First-principles data

PBEsol+DMFT gives Sn2TiSe6 [P-31m] a Sommerfeld coefficient γ of 1.917 mJ/(mol K²).
DFT (r2SCAN) gives Sc4ZrPt5 [P4/mmm] an E above hull of 62 meV per atom, a cohesion energy of 6.26 eV atom⁻¹, a total DOS at the Fermi energy of 0.68 per eV per atom, a γ_band of 16.1 mJ/(mol K²), a volumetric mass density of 11.57 g/cm³ and a ΔEf with SOC of -1.214 eV atom⁻¹.
PBEsol+DMFT predicts that Ti3B2O [C2/m] has a Sommerfeld coefficient γ of 4.212 mJ/(mol K²).
DFT (r2SCAN) gives Au3GaSb [P21/m] an E above hull of 79 meV per atom, a cohesion energy of 3.16 eV atom⁻¹, a total DOS at the Fermi energy of 0.31 per eV per atom, a γ_band of 3.65 mJ/(mol K²), a volumetric mass density of 11.2 g/cm³ and a ΔEf with SOC of -0.037 eV atom⁻¹.
PET-MAD, harmonic, at constant volume, on a structure that the potential relaxed and DFT didn't gives Ta4B3 [Cmcm] a harmonic phonon heat capacity at 298 K calculated with a machine-learned potential of 136.5 J/(mol K).
DFT (r2SCAN) predicts that Y2MnRh4As3 [P-4m2] has an E above hull of 59 meV per atom, a cohesion energy of 5.14 eV atom⁻¹, a total DOS at the Fermi energy of 0.47 per eV per atom, a γ_band of 11.2 mJ/(mol K²) and a volumetric mass density of 8.31 g/cm³.
PBEsol+DMFT gives Sc4HfTiIr6 [C2/m] a Sommerfeld coefficient γ of 10.92 mJ/(mol K²).
PBEsol+DMFT predicts that Rh3Ga (111) [Pm-3m] (13.1 Å film) has a Sommerfeld coefficient γ of 14.120 mJ/(mol K²).
DFT (r2SCAN) gives BaAgZnGa2 [I-4m2] an E above hull of 39 meV per atom, a cohesion energy of 2.76 eV atom⁻¹, a total DOS at the Fermi energy of 0.53 per eV per atom, a γ_band of 6.30 mJ/(mol K²) and a volumetric mass density of 6.59 g/cm³.
DFT (PBEsol) gives MgMoN2 [P63/mmc] (at 12 GPa) an absolute entropy at 298.15 K of 45.16 J/(mol K).
DFT (r2SCAN) predicts that HfSiS [P4/nmm] has a vibrational entropy at 50 K of 4.2 J/(mol K), a vibrational entropy at 100 K of 18.3 J/(mol K), a vibrational entropy at 200 K of 49.8 J/(mol K), a vibrational entropy at 298 K of 74.4 J/(mol K), a vibrational entropy at 600 K of 123.3 J/(mol K) and a vibrational entropy at 1000 K of 160.5 J/(mol K).
PBEsol+DMFT gives SrNi2Al9 [P6/mmm] a Sommerfeld coefficient γ of 9.61 mJ/(mol K²).
r2SCAN+rVV10 gives a-InGaO3 (remark: a learned potential made the glass) a vibrational entropy at room temperature of 2.53 k_B per atom and a ZPE of 65.7 meV per atom.
DFT (r2SCAN) predicts that Sc2Zn6Ge3 [P-62m] has an E above hull of 52 meV per atom, a cohesion energy of 2.89 eV atom⁻¹, a total DOS at the Fermi energy of 0.18 per eV per atom, a γ_band of 4.7 mJ/(mol K²) and a volumetric mass density of 6.29 g/cm³.
DFT (r2SCAN) predicts that Ta3Mn8Zn [P3m1] has an E above hull of 72 meV per atom, a cohesion energy of 4.28 eV atom⁻¹, a total DOS at the Fermi energy of 0.67 per eV per atom, a γ_band of 19.1 mJ/(mol K²), a volumetric mass density of 10.41 g/cm³ and a ΔEf with SOC of -0.020 eV atom⁻¹.
DFT (r2SCAN) predicts that Co4Al3Si [P4/mmm] has an E above hull of 13 meV per atom, a cohesion energy of 4.81 eV atom⁻¹, a total DOS at the Fermi energy of 0.29 per eV per atom, a γ_band of 5.52 mJ/(mol K²) and a volumetric mass density of 6.45 g/cm³.
DFT (r2SCAN) predicts that Pd8InSb2 [Cm] has an E above hull of 47 meV per atom, a cohesion energy of 4.10 eV atom⁻¹, a total DOS at the Fermi energy of 0.38 per eV per atom, a γ_band of 9.8 mJ/(mol K²), a volumetric mass density of 10.76 g/cm³ and a ΔEf with SOC of -0.427 eV atom⁻¹.
DFT (r2SCAN) gives the Cu3Sn-based alloy with site fractions of 6/30 Au on the Cu sublattice and 1/10 Zn on the Sn sublattice a relative volume of formation of -7.45 %, an enthalpy of formation of -0.0177 eV/atom and a decomposition energy (compound minus competing phases) of 0.055 eV/atom.
PBEsol+DMFT predicts that 1T-vanadium ditelluride (VTe2) [P-3m1] (+6.75% shear strain between [1-100] and [11-20]) has a Sommerfeld coefficient γ of 19.932 mJ/(mol K²).
r2SCAN+rVV10 predicts that BiGaAlSe4 [P4/nnc] has a vibrational entropy at 50 K of 40.6 J/(mol K), a vibrational entropy at 100 K of 103.6 J/(mol K), a vibrational entropy at 200 K of 196.7 J/(mol K), a vibrational entropy at 298 K of 260.4 J/(mol K), a vibrational entropy at 600 K of 378.0 J/(mol K) and a vibrational entropy at 1000 K of 466.2 J/(mol K).
DFT (r2SCAN) gives Ca2Ru2CAs2 [C2/m] an E above hull of 44 meV per atom, a cohesion energy of 5.02 eV atom⁻¹, a total DOS at the Fermi energy of 0.47 per eV per atom, a γ_band of 7.77 mJ/(mol K²) and a volumetric mass density of 5.75 g/cm³.
DFT (r2SCAN) predicts that SrCu2GaAl2 [Cmcm] has an E above hull of 65 meV per atom, a cohesion energy of 3.61 eV atom⁻¹, a total DOS at the Fermi energy of 0.17 per eV per atom, a γ_band of 2.46 mJ/(mol K²) and a volumetric mass density of 5.16 g/cm³.
DFT (r2SCAN) gives Co2AlSi2 [P-3m1] a CV at 50 K of 8.5 J/(mol K), a CV at 100 K of 42.5 J/(mol K), a CV at 200 K of 88.0 J/(mol K), a CV at 298 K of 105.5 J/(mol K), a CV at 600 K of 119.5 J/(mol K) and a CV at 1000 K of 123.0 J/(mol K).
DFT (r2SCAN) gives CePd2Ga2 [P4/nmm] an E above hull of 7 meV per atom, a cohesion energy of 4.39 eV atom⁻¹, a total DOS at the Fermi energy of 0.73 per eV per atom, a γ_band of 8.65 mJ/(mol K²) and a volumetric mass density of 8.49 g/cm³.
DFT (r2SCAN) predicts that Ca6Au5 [Immm] has an E above hull of 52 meV per atom, a cohesion energy of 3.45 eV atom⁻¹, a total DOS at the Fermi energy of 0.73 per eV per atom, a γ_band of 19.0 mJ/(mol K²), a volumetric mass density of 7.25 g/cm³ and a ΔEf with SOC of -0.766 eV atom⁻¹.
r2SCAN+rVV10 gives a-SiN0.351 (2.586 g/cc) (remark: a learned potential made the glass) a vibrational entropy at room temperature of 1.91 k_B per atom and a ZPE of 80.3 meV per atom.
DFT (r2SCAN) gives Cu10Sn3 in which zinc replaces 3 of 6 tin atoms (remark: it fails the test of stability) a relative volume of formation of -4.58 %, an enthalpy of formation of -0.0135 eV/atom and a decomposition energy (compound minus competing phases) of 0.024 eV/atom.
DFT (r2SCAN) gives Ca2Rh5GeSi2 [P4/mbm] an E above hull of 79 meV per atom, a cohesion energy of 5.27 eV atom⁻¹, a total DOS at the Fermi energy of 0.23 per eV per atom, a γ_band of 5.5 mJ/(mol K²) and a volumetric mass density of 7.60 g/cm³.
r2SCAN+DMFT at 600 K with a fixed double counting gives Ti3V2Mn3 [Immm] a smaller of the magnetic-ion shares of the valence and conduction band edge states in DMFT, taken as 0 when no gap exists or a wide band sets it of 0.00 % and an electronic heat capacity coefficient by DMFT of 22.32 mJ/(mol K²).
DFT (r2SCAN) predicts that Au8Zn [I4/mmm] has an E above hull of 8 meV per atom, a cohesion energy of 3.26 eV atom⁻¹, a total DOS at the Fermi energy of 0.31 per eV per atom, a γ_band of 6.57 mJ/(mol K²), a volumetric mass density of 17.64 g/cm³ and a ΔEf with SOC of -0.061 eV atom⁻¹.
DFT (r2SCAN) gives CaY3In4 [R-3m] an E above hull of 19 meV per atom, a cohesion energy of 3.60 eV atom⁻¹, a total DOS at the Fermi energy of 0.50 per eV per atom, a γ_band of 9.36 mJ/(mol K²) and a volumetric mass density of 5.93 g/cm³.
r2SCAN+rVV10 gives amorphous Si47N25H19C9 at 2.020 g/cm³ (remark: a learned potential made the glass) a vibrational entropy at room temperature of 1.44 k_B per atom and a ZPE of 122 meV per atom.